Tl₃AsSe₄ in Pnma, orthorhombic was studied in r²SCAN+rVV10, where its distance to the convex hull equals 0.0 meV atom⁻¹, its crystal binding energy relative to isolated atoms equals 2.95 eV atom⁻¹, its mass per unit volume equals 7.02 g/cm3 and its SOC-corrected formation energy equals -0.282 eV atom⁻¹.
Within HSE, Sr6TiIr2O12 in C2/m is found to have a calculated band gap Eg of 0.78 eV.
Within r²SCAN+SOC, TlMgF₅ in C2/c, monoclinic is found to have a r2SCAN band gap with spin-orbit coupling of 3.86 eV.
Within r²SCAN+SOC, mobile electrons in PbP₇ in P2₁/c, monoclinic (remark: The undoped crystal's own electrons and holes change the coefficient by 10 μV/K or more up to 10¹⁹ per cm³ at 900 K, and the second set's often at heavier doping and lower temperature too. Those values hang on the gap, and on giving electrons and holes the same relaxation time. r2SCAN usually makes a gap too narrow. HSE06 gives these bands a gap of 1.21 eV) is found to have a thermopower S with 1e+18 carriers/cm³ at 300 K of -548 μV/K, a thermopower S with 1e+19 carriers/cm³ at 300 K of -352 μV/K, a thermopower S with 1e+20 carriers/cm³ at 300 K of -175 μV/K and a thermopower S with 1e+21 carriers/cm³ at 300 K of -46 μV/K.
Within r²SCAN+D3(BJ), a (100)-oriented Hf₅N₄ surface in I4/m, tetragonal (3.5 Å slab) is found to have an electron work function of 2.68 eV.
a (010)-oriented ZnSiS₃ surface in C222₁, orthorhombic was studied in r²SCAN+rVV10, where its specific surface energy equals 0.44 J/m2.
Within r²SCAN, VSe in P6₃/mmc, hexagonal (under uniaxial strain of +2% in the [0001] direction) (remark: not the ground state) is found to have a magnetic moment per atom of 1.50 Bohr magnetons per atom.
Ta₈W in I4/mmm, tetragonal was studied in r²SCAN, where its ωp equals 6.9 eV, its rms Fermi velocity √⟨v_F²⟩ equals 0.55 ×10⁶ m/s, its ħω_ln equals 13 meV, its Allen–Dynes root-mean-square phonon frequency ω2 equals 15 meV, its λ⟨(ħω)²⟩ equals 170 meV² and its phonon energy at 50% of the integrated e-ph coupling strength λ equals 14 meV.
Within GGA-PBE, Y5Pb3 in P63/mcm is found to have an average volume per atom of 29.6 Å^3/atom.
Within r²SCAN+rVV10, ZrO₂ (100) [P4₂/nmc] deposited on SiO₂ (100) [P4₁2₁2], coincidence cell 2 is found to have a shortest interatomic distance across the interface of 1.62 Å.
Zr₃B₄ in Immm, orthorhombic (at the lattice parameters of Ti₃B₄) was studied in LDA, where its near-Fermi-level density of states (DOS, window half-width ≈ 0.2 eV) equals 0.399 states/eV per atom.
Within r²SCAN+SOC, Ca2PdF6 in Cmce (remark: The undoped crystal's own electrons and holes change the coefficient by 10 μV/K or more up to 10¹⁸ per cm³ at 900 K, and the second set's often at heavier doping and lower temperature too. Those values hang on the gap, and on giving electrons and holes the same relaxation time. r2SCAN usually makes a gap too narrow. HSE06 gives these bands a gap of 3.76 eV; The holes are so heavy that they may hop rather than move in bands, which the calculation assumes) is found to have an intrinsic charge-carrier density (ni, 900 K) of 1.1e+17 cm^-3.